Calculated properties

Crystal	Symmetry	Theory	avg. Bader charge (Eu) [e]	avg. Bader charge (Ag) [e]	avg. Bader charge (Si) [e]
EuAg2Si2	I4/mmm	r²SCAN	1.39	-0.33	-0.36